Calculated properties

| Formula | Space group | System | Theory | Remark | top zone-centre optical mode [cm^-1] |
|---|---|---|---|---|---|
| ZnHfNbC | P2/m | - | MACE-MPA-0 (machine-learned potential) | without LO-TO splitting | 535 |
| Hf2BiAs | R-3m | - | PBEsol | without LO-TO splitting | 251 |
| Ca3Ga3SbSi2O14 | P321 | - | r²SCAN | without LO-TO splitting | 996 |
| AlW2MoO8 | P2/c | - | r²SCAN+U | without LO-TO splitting | 828 |
| Sc3IrO6 | R-3 | - | r²SCAN | without LO-TO splitting | 676 |
| HgF | I4/mmm | - | r²SCAN+D3(BJ) | without LO-TO splitting | 337 |
| BaPtZn | P6_3/mmc | +2% uniaxial strain along [11-20], other dimensions held | r²SCAN | without LO-TO splitting | 161 |
| Rb2SiF2Cl4 | C2/m | - | AM05 | without LO-TO splitting | 788 |
| Al4CO4 | Cmc21 | +2.25% uniaxial strain along [001], other dimensions held | PBEsol | without LO-TO splitting | 873 |
| ZrNbSi2Bi2 | P4mm | - | PET-OMAD-S (machine-learned potential) | without LO-TO splitting | 333 |
| W2N | R-3m | at 8 GPa | r²SCAN | without LO-TO splitting | 657 |
| NbNiCuIn | F-43m | on the lattice of HfNiCuIn | r²SCAN | without LO-TO splitting | 171 |
| Sc4SiSe3 | I4/mmm | - | PET-OMAD-S (machine-learned potential) | without LO-TO splitting | 367 |
| Pb3P4O13 | P-1 | - | r²SCAN | without LO-TO splitting | 1210 |
| Na2VI3F | Immm | - | HSE06 | without LO-TO splitting | 405 |
| Cs3FI2 | P-3m1 | - | SevenNet-0 (machine-learned potential) | doubtful: it relaxed to a cell whose proportions differ from the given one's by over 8%; without LO-TO splitting | 114 |